Computed values

Formula & Symmetry & Theory & Formation energy [eV/atom] \\
\hline
V2Pd9Ag & P4/mmm & r2SCAN meta-GGA & -0.2 \\
PdPtZn2 & P4/mmm & r2SCAN meta-GGA & -0.6 \\